Cd3PAs in P-6m2 / PET-OMAD-S (machine-learned potential) / volume of the unit cell: 125.0 Å³ / number of formula units Z: 1 / volume per atom: 25.00 Å³
Ag22Cd17S8 in P-4m2 / r2SCAN+rVV10 / cell volume V (47 atoms): 963.0 Å³
Hf2Mn7 in C2/m / DFT (r2SCAN) / unit cell volume (Z = 2): 272.0 Å³
HfO2 in P-43m / hybrid DFT (HSE06) / unit-cell volume (Z = 4): 131.2 Å³